{"compound": "(010) Al5 Cu1 Rh6 surface", "space_group": "#65", "system": "t_film = 12.6 Å", "method": "DFT-r2SCAN", "electronic density of states near the Fermi level (within about 0.2 eV) [states/eV per atom]": 0.414}
{"compound": "Al1 F1 O3 Te1", "space_group": "#14", "method": "DFT-r2SCAN", "O a-axis RMS displacement at 298 K [Å]": 0.089, "root mean square displacement (RMSD) of O along the crystallographic b axis at 298 K [Å]": 0.087, "u_rms,∥c(O, 298 K) [Å]": 0.080, "F a-axis RMS displacement at 298 K [Å]": 0.082, "root mean square displacement (RMSD) of F along the crystallographic b axis at 298 K [Å]": 0.079, "u_rms,∥c(F, 298 K) [Å]": 0.086}
{"compound": "monoclinic HfO2", "space_group": "P21/c", "system": "Al on Hf's site next to Si on Hf's site", "method": "DFT-HSE06", "remark": "the host may rearrange around Al_Hf–Si_Hf(+2)", "M_tot (q = +2) [μ_B]": 3}
{"compound": "K4PbPu3O12", "space_group": "Im-3m", "method": "DFT-r2SCAN", "Pugh's ratio B/G": 2.18, "longitudinal acoustic velocity [km/s]": 4.90, "transverse speed of sound [km/s]": 2.61, "vm [km/s]": 2.92, "ΘD [K]": 345, "glass limit of κ_lat [W/(m·K)]": 0.89}
{"compound": "Ca4 P1", "space_group": "#221", "method": "r2SCAN+rVV10", "3d-projected local density of states at the Fermi level per eV per calcium atom": 0.41, "3p-projected local density of states at the Fermi level per eV per phosphorus atom": 0.13}
{"compound": "CoAgZn6", "space_group": "P4/mmm", "method": "DFT-r2SCAN", "volume-normalized absorption cross section of a small nanosphere in water (400–700 nm) [μm²/μm³]": 12, "volume-normalized absorption cross section of a small nanosphere in water (700–1350 nm) [μm²/μm³]": 3.7}
{"compound": "InNiO3", "space_group": "Pnma", "method": "DFT (LDA)", "electronic density of states near the Fermi level (within about 0.4 eV) [states/eV per atom]": 0.411, "max. atomic spin moment ms [μ_B]": 0.000}
{"compound": "hexagonal WN(10-10)/tetragonal InGaSb2(001) [zincblende (100)] junction", "method": "r2SCAN+rVV10", "smallest cross-interface atomic separation [Å]": 2.51}
{"compound": "ZnxCd1−xTe (x = 0.375)", "space_group": "#186", "system": "random mixed crystal", "method": "DFT-HSE06", "computed electronic band gap Eg with SOC included [eV]": 1.54, "computed Eg bowing factor [eV]": 0.33}
{"compound": "Cd5OS4", "space_group": "I-4m2", "system": "temperature: 300", "method": "DFT-HSE06", "BTE-predicted c-direction phonon thermal conductivity κph at room temperature in HSE06 [W/(m·K)]": 6.20}
{"compound": "AgPt2Se3", "space_group": "P-3m1", "system": "at 300 K", "method": "DFT-r2SCAN", "intragranular κ_lat along the a axis (grain size 100 nm) [W/(m·K)]": 2.2, "intragrain lattice thermal conductivity along b for a grain size of 100 nm [W/(m·K)]": 2.2, "κL along c in a single 100 nm grain [W/(m·K)]": 0.53}
{"compound": "alpha-quartz GeO2", "space_group": "#152", "system": "Hf_Ge-Si_Ge", "method": "DFT-HSE06", "Eb for (Hf_Ge–Si_Ge)⁺ formed from Hf_Ge⁺ + Si_Ge⁰ (positive = bound) [eV]": 0.03, "Eb for (Hf_Ge–Si_Ge)⁰ formed from Hf_Ge⁰ + Si_Ge⁰ (positive = bound) [eV]": 0.08}
{"compound": "(210) Al7 Ga1 La8 O24 surface", "space_group": "#221", "method": "DFT-r2SCAN", "remark": "may be polar", "specific surface energy [J/m^2]": 2.05}
{"compound": "Mn1 Ta2", "space_group": "#140", "method": "DFT-r2SCAN", "maximum local magnetic moment [μ_B]": 1.97, "magnetization [T]": 0.33, "magnitude of the spin polarisation of the Fermi-level density of states [%]": 15, "lowest energy among non-FM spin configurations, referenced to FM [meV per magnetic atom]": 48.4}
{"compound": "Mg4Zn2S3Te3", "space_group": "P3m1", "method": "PET-OMat-S+D3(BJ) (machine-learned potential)", "volume [Å³ per atom]": 25.9}
{"compound": "O6 Ra2 Te1 Zn1", "space_group": "#225", "method": "DFT-r2SCAN", "average Bader charge of Ra [e]": 1.63, "average Bader charge of Zn [e]": 1.42, "average Bader charge of Te [e]": 3.31, "average Bader charge of O [e]": -1.33}
{"compound": "Hf1 In2 Mg1 O6", "space_group": "#146", "system": "300 K", "method": "DFT-r2SCAN", "lattice heat conductivity [W/(m·K)]": 7.8, "isotopically pure κph [W/(m·K)]": 7.8, "lattice thermal conductivity at a crystallite size of 100 nm [W/(m·K)]": 4.0, "phonon thermal diffusivity [mm²/s]": 2.9, "CV per unit volume [MJ/(m³ K)]": 2.69, "heat-capacity-weighted relative anharmonic linewidth (% of phonon frequency)": 1.9}
{"compound": "Al1 Pd2 Y1", "space_group": "#194", "method": "DFT-r2SCAN", "ε′(633 nm)": -7.9, "imaginary part of the dielectric function at 633 nm": 8.2}
{"compound": "Cs1 O4 Pb1 Ta1", "space_group": "#11", "method": "r2SCAN+rVV10", "average Bader charge of Cs [e]": 0.88, "average Bader charge of Pb [e]": 1.31, "average Bader charge of Ta [e]": 2.75, "average Bader charge of O [e]": -1.23}
{"compound": "Hf1 O8 Si2 Zr1", "space_group": "#119", "method": "DFT-r2SCAN", "max. longitudinal piezo coefficient e [C m⁻²]": 0.02, "highest longitudinal piezoelectric charge constant d [pC/N]": 0.1, "largest piezoelectric shear constant d [pC/N]": 0.2, "absolute value of the hydrostatic piezoelectric charge coefficient [pC/N]": 0.0, "highest longitudinal piezoelectric coefficient g [mV m/N]": 0.7, "maximum k_t² [%]": 0.0}
{"compound": "Au1 Nb6 Ru1", "space_group": "#200", "method": "DFT-r2SCAN", "density of states at the Fermi level with spin-orbit coupling [per eV per atom]": 0.63}
{"compound": "Ga1 Gd1 O3", "space_group": "#167", "method": "DFT-r2SCAN", "energy above the ground-state hull [meV per atom]": 63, "crystal binding energy relative to isolated atoms [eV per atom]": 5.98, "ρ_calc [g/cc]": 8.19}
{"compound": "orthorhombic La4Ni3O10", "space_group": "#64", "method": "r2SCAN+U", "net spin moment [μB/atom]": 0.24}
{"compound": "Au2 Ga1 Y1 Zn1", "space_group": "#119", "method": "DFT-r2SCAN", "Ga-site Vzz [×10²¹ V/m²]": -4.27, "asymmetry parameter of the electric field gradient at Ga": 0.00, "Ga quadrupolar coupling constant CQ (absolute value) [MHz]": 17.7, "highest pure quadrupole resonance frequency of gallium [MHz]": 8.83}